First-principles data

Crystal & Symmetry & Case & Theory & Result & experiment \\
\hline
B20 MnSi & P213 & +1.5% biaxial strain in the (001) plane & PBEsol+DMFT & electronic heat capacity coefficient γ 14.134 mJ/(mol K²) & unstrained MnSi (P213): Sommerfeld coefficient = 36 mJ/(mol K²) (from C/T extrapolated to 0 K) \\
ScFeRu & Imma & - & DFT (r2SCAN) & energy above hull 34 meV/atom; cohesive energy 5.33 eV/atom; states at Fermi level 0.63 per eV per atom; unenhanced Sommerfeld coefficient 4.47 mJ/(mol K²); density 7.18 g/cm³ & - \\
LaNi2Pt & R-3m & - & DFT (r2SCAN) & energy above hull 112 meV/atom; cohesive energy 5.27 eV/atom; states at Fermi level 0.73 per eV per atom; unenhanced Sommerfeld coefficient 6.92 mJ/(mol K²); density 11.28 g/cm³; formation energy with spin-orbit coupling -0.532 eV/atom & - \\
Co2NiCu & R3m & - & DFT (r2SCAN) & energy above hull 71 meV/atom; cohesive energy 4.45 eV/atom; states at Fermi level 0.76 per eV per atom; unenhanced Sommerfeld coefficient 7.16 mJ/(mol K²); density 9.20 g/cm³ & - \\